DFT results

| Formula | Space group | Theory | Remark | Relative energy vs. Pmmm ordering [meV/atom] |
|---|---|---|---|---|
| monoclinic Pb₄SSeTe₂ | C2 | GFN1-xTB (tight binding) | doubtful: the cells may differ in a second way, such as a distortion that only some of them made, so their differences needn't come from the stated change | -58.81 |